With DFT-r2SCAN, we obtain for Li₄CuZnGa₂ (space group P4̄m2) an absolute value of the nuclear quadrupole coupling constant of zinc of 0.498 MHz, a frequency of the uppermost Zn NQR line of 0.149 MHz, a gallium electric field gradient (V_zz) of -0.71 ×10²¹ V/m², a (V_xx − V_yy)/V_zz at the Ga site of 0.78, an absolute value of the nuclear quadrupole coupling constant of gallium of 2.93 MHz and a frequency of the uppermost Ga NQR line of 1.61 MHz.
With DFT-r2SCAN, we obtain for La₆PdZn₂ (space group P6̄2m) an absolute value of the nuclear quadrupole coupling constant of zinc of 11.5 MHz and a frequency of the uppermost Zn NQR line of 3.45 MHz.
With r2SCAN+rVV10, we obtain for InGaAlSb3 (space group Imm2) an absolute value of the nuclear quadrupole coupling constant of gallium of 2.07 MHz, a frequency of the uppermost Ga NQR line of 1.05 MHz, an aluminum electric field gradient (V_zz) of 0.26 ×10²¹ V/m², a (V_xx − V_yy)/V_zz at the Al site of 0.50, an absolute value of the nuclear quadrupole coupling constant of aluminum of 0.922 MHz and a frequency of the uppermost Al NQR line of 0.265 MHz.
With r2SCAN+rVV10, we obtain for Fr₂SnBi₂ (space group Ibam) an absolute value of the nuclear quadrupole coupling constant of bismuth of 842 MHz and a frequency of the uppermost Bi NQR line of 138 MHz.